Simulation summary

Calculations on a Ba2O10P2U(001) slab (P-1) (P-terminated, with O beneath, from the bulk band edges) with DFT (r2SCAN) yield a surface ionization energy of 7.99 eV.